DFT results

## AgCuIn2 (P3m1)
PBE results
density of states within about 0.2 eV of the Fermi level: 0.348 states/eV per atom

## Pb2TiO4 (#44)
a switching path (energies and Berry phases in r2SCAN+rVV10) results
ideal switching field: 5.9 MV/cm